r²SCAN+SOC predicts that electrons in TmCuGe (P63/mmc) (remark: The undoped crystal's own electrons and holes change the coefficient by 10 μV/K or more up to 10²¹ per cm³ at 300 K, up to 10²¹ at 600 K and up to 10²¹ at 900 K, and the second set's often at heavier doping and lower temperature too. Those values hang on the overlap, and on giving electrons and holes the same relaxation time. r2SCAN can close a real gap. In the DFT code and without spin-orbit coupling, HSE06 gives these bands no gap) has a highest power factor over relaxation time (300 K) of 3.6 ×10¹⁰ W/(m K² s), a highest power factor over relaxation time (600 K) of 15 ×10¹⁰ W/(m K² s) and a highest power factor over relaxation time (900 K) of 29 ×10¹⁰ W/(m K² s).

r²SCAN+SOC predicts that holes in Ag3In(AsO4)2 (C2/m) (remark: The undoped crystal's own electrons and holes change the coefficient by 10 μV/K or more up to 10¹⁸ per cm³ at 600 K and up to 10¹⁹ at 900 K, and the second set's often at heavier doping and lower temperature too. Those values, of which some even have their sign reversed, hang on the gap, and on giving electrons and holes the same relaxation time. r2SCAN usually makes a gap too narrow. HSE06 gives these bands a gap of 2.00 eV) has a highest power factor over relaxation time (300 K) of 10 ×10¹⁰ W/(m K² s), a highest power factor over relaxation time (600 K) of 12 ×10¹⁰ W/(m K² s) and a highest power factor over relaxation time (900 K) of 11 ×10¹⁰ W/(m K² s).

r²SCAN+SOC predicts that electrons in orthorhombic Ca2HfO4 (Pbam, #55) has a highest power factor over relaxation time (300 K) of 3.8 ×10¹⁰ W/(m K² s), a highest power factor over relaxation time (600 K) of 11 ×10¹⁰ W/(m K² s) and a highest power factor over relaxation time (900 K) of 20 ×10¹⁰ W/(m K² s).

HSE06+SOC gives electrons in monoclinic TlBSe3 (Cc, #9) a highest power factor over relaxation time (300 K) of 6.1 ×10¹⁰ W/(m K² s), a highest power factor over relaxation time (600 K) of 18 ×10¹⁰ W/(m K² s) and a highest power factor over relaxation time (900 K) of 29 ×10¹⁰ W/(m K² s).

HSE06+SOC predicts that electrons in K2AuP (Cmcm) has a highest power factor over relaxation time (with a coefficient of at least 100 microvolt per K, 300 K) of 3.6 ×10¹⁰ W/(m K² s), a highest power factor over relaxation time (with a coefficient of at least 100 microvolt per K, 600 K) of 11 ×10¹⁰ W/(m K² s) and a highest power factor over relaxation time (with a coefficient of at least 100 microvolt per K, 900 K) of 27 ×10¹⁰ W/(m K² s).

r²SCAN+SOC predicts that electrons in BaB4O7 (Pnma) has a highest power factor over relaxation time (300 K) of 9.9 ×10¹⁰ W/(m K² s) and a highest power factor over relaxation time (600 K) of 18 ×10¹⁰ W/(m K² s).

HSE06+SOC gives holes in orthorhombic (H3O)LiSO4 (Pna2_1, #33) (remark: The holes are so heavy that they may hop rather than move in bands, which the calculation assumes) a highest power factor over relaxation time (300 K) of 7.6 ×10¹⁰ W/(m K² s), a highest power factor over relaxation time (600 K) of 8.1 ×10¹⁰ W/(m K² s) and a highest power factor over relaxation time (900 K) of 6.8 ×10¹⁰ W/(m K² s).

HSE06+SOC predicts that electrons in Ca4Al6O12Te (I-43m) has a highest power factor over relaxation time (300 K) of 2.6 ×10¹⁰ W/(m K² s), a highest power factor over relaxation time (600 K) of 7.2 ×10¹⁰ W/(m K² s) and a highest power factor over relaxation time (900 K) of 13 ×10¹⁰ W/(m K² s).

r²SCAN+SOC predicts that electrons in rhombohedral GeSb2Se4 (R-3m, #166) (remark: The undoped crystal's own electrons and holes change the coefficient by 10 μV/K or more up to 10¹⁹ per cm³ at 600 K and up to 10¹⁹ at 900 K, and the second set's often at heavier doping and lower temperature too. Those values, of which some even have their sign reversed, hang on the gap, and on giving electrons and holes the same relaxation time. r2SCAN usually makes a gap too narrow. HSE06 gives these bands a gap of 0.30 eV) has a highest power factor over relaxation time (with a coefficient of at least 100 microvolt per K, 300 K) of 2.4 ×10¹⁰ W/(m K² s).

r²SCAN+SOC gives holes in triclinic C8HCsN4O2 (P-1, #2) a highest power factor over relaxation time (300 K) of 9.8 ×10¹⁰ W/(m K² s), a highest power factor over relaxation time (600 K) of 16 ×10¹⁰ W/(m K² s) and a highest power factor over relaxation time (900 K) of 17 ×10¹⁰ W/(m K² s).

r²SCAN+SOC predicts that holes in orthorhombic Ba2Al2O5 (Imma, #74) has a highest power factor over relaxation time (300 K) of 18 ×10¹⁰ W/(m K² s), a highest power factor over relaxation time (600 K) of 32 ×10¹⁰ W/(m K² s) and a highest power factor over relaxation time (900 K) of 36 ×10¹⁰ W/(m K² s).

HSE06+SOC gives holes in orthorhombic Ba2SrSnS4 (Imma, #74) a highest power factor over relaxation time (300 K) of 25 ×10¹⁰ W/(m K² s), a highest power factor over relaxation time (600 K) of 45 ×10¹⁰ W/(m K² s) and a highest power factor over relaxation time (900 K) of 48 ×10¹⁰ W/(m K² s).

r²SCAN+SOC predicts that electrons in rhombohedral PbTa2V2O11 (R-3m, #166) has a highest power factor over relaxation time (with a coefficient of at least 100 microvolt per K, 300 K) of 5.0 ×10¹⁰ W/(m K² s).

r²SCAN+SOC gives electrons in monoclinic Ga3AsSe3 (Cm, #8) (remark: The undoped crystal's own electrons and holes change the coefficient by 10 μV/K or more up to 10¹⁸ per cm³ at 900 K, and the second set's often at heavier doping and lower temperature too. Those values hang on the gap, and on giving electrons and holes the same relaxation time. r2SCAN usually makes a gap too narrow. HSE06 gives these bands a gap of 1.31 eV) a highest power factor over relaxation time (with a coefficient of at least 100 microvolt per K, 300 K) of 1.5 ×10¹⁰ W/(m K² s) and a highest power factor over relaxation time (with a coefficient of at least 100 microvolt per K, 600 K) of 14 ×10¹⁰ W/(m K² s).

r²SCAN+SOC gives electrons in BiAsTe3 (P21/m) (remark: The undoped crystal's own electrons and holes change the coefficient by 10 μV/K or more up to 10¹⁸ per cm³ at 300 K, up to 10¹⁹ at 600 K and up to 10²⁰ at 900 K, and the second set's often at heavier doping and lower temperature too. Those values hang on the gap, and on giving electrons and holes the same relaxation time. r2SCAN usually makes a gap too narrow. HSE06 gives these bands a gap of 0.40 eV) a highest power factor over relaxation time (300 K) of 12 ×10¹⁰ W/(m K² s), a highest power factor over relaxation time (600 K) of 20 ×10¹⁰ W/(m K² s) and a highest power factor over relaxation time (900 K) of 24 ×10¹⁰ W/(m K² s).

r²SCAN+SOC predicts that electrons in triclinic C3H12NNaO8P2 (P-1, #2) has a highest power factor over relaxation time (300 K) of 5.4 ×10¹⁰ W/(m K² s), a highest power factor over relaxation time (600 K) of 11 ×10¹⁰ W/(m K² s) and a highest power factor over relaxation time (900 K) of 14 ×10¹⁰ W/(m K² s).